Computed values

* CdSiN2 (I-42d), -1.5% biaxial strain in the (001) plane: PBE0 calculated minimum vertical band gap 4.408 eV